Simulation summary

| formula | space group | method | result |
|---|---|---|---|
| MgVF6 | C2/m | r2SCAN | cell volume (48 atoms) 630.7 Å³; volume per atom 13.14 Å³ |
| ordered Ti₁.₅Hf₀.₅AlC | No. 156 | vdW-DF-cx | cell volume 115.4 Å³; number of atoms in the cell 8 |
| CsSnBr₃ | No. 166 | r2SCAN | cell volume (hexagonal axes) 593.1 Å³; number of atoms in the cell 15 |
| VAl2B4 | R-3m | r2SCAN | cell volume (hexagonal axes, 21 atoms) 197.0 Å³ |
| LiMgInTeO₆ | No. 146 | HSE06 | cell volume (hexagonal axes) 329.7 Å³; number of formula units Z 3 |
| BTe | No. 147 | r2SCAN+rVV10 | cell volume (16 atoms) 341.0 Å³; volume per atom 21.31 Å³ |
| In₄As₂NP | No. 8 | PET-MAD-S 1.6 (machine-learned potential) | cell volume (16 atoms) 385.2 Å³ |
| ordered Ag₂Ga₂.₅Al₀.₅ | No. 123 | r2SCAN | cell volume 169.4 Å³; number of atoms in the cell 10; volume per atom 16.94 Å³ |
| half-Heusler MgPtSb | F-43m | PBEsol | cell volume 247.1 Å³; number of atoms in the cell 12 |
| β-MoSi₂ | No. 180 | LDA | cell volume (Z = 3) 117.1 Å³ |
| Cs₄Dy₃HoSe₈ | No. 166 | r2SCAN+rVV10 | cell volume (hexagonal axes, Z = 3) 1520 Å³ |
| Gd₃Si₂O₈Br | No. 46 | r2SCAN | cell volume (Z = 4) 793.5 Å³ |
| B2 LaHg | - | PET-OMAD-S (machine-learned potential) | cell volume (Z = 1) 56.49 Å³ |
| La6AgAu5 | Immm | r2SCAN | cell volume (24 atoms) 647.3 Å³ |
| CsCl-type CsI | No. 221 | PET-OMAD-S (machine-learned potential) | cell volume (2 atoms) 91.26 Å³; volume per atom 45.63 Å³ |
| YB2C2 | P4/mbm | PBEsol | cell volume (Z = 2) 99.71 Å³ |
| Ti2AlSi3 | Amm2 | r2SCAN | cell volume 174.4 Å³; number of atoms in the cell 12; volume per atom 14.53 Å³ |
| Au₂Ni₃B₂ | No. 12 | r2SCAN | cell volume (14 atoms) 154.4 Å³ |
| C₄Cl₆ | No. 12 | HSE06+D3 | cell volume (Z = 2) 551.0 Å³; volume per atom 27.55 Å³ |
| Cs₂Ag₂NiPdSe₄ | No. 25 | r2SCAN | cell volume (10 atoms) 287.7 Å³ |
| La3P2Se | C2/m | r2SCAN | cell volume 336.7 Å³; number of formula units Z 2; volume per atom 28.05 Å³ |
| Ti₂VH₇ | No. 63 | PBEsol | cell volume (Z = 4) 243.2 Å³; volume per atom 6.080 Å³ |
| KIn₄Cl₅ | No. 71 | r2SCAN+rVV10 | cell volume (20 atoms) 625.4 Å³; volume per atom 31.27 Å³ |
| C12H14Cl4N4O2Pt | P-1 | r2SCAN+D3(BJ) | cell volume 403.5 Å³; number of atoms in the cell 37 |